crystal & space group & theory & cell volume per atom [Å3/atom] \\
\hline
Nb$_6$CN$_5$ & R32 & LDA & 10.6 \\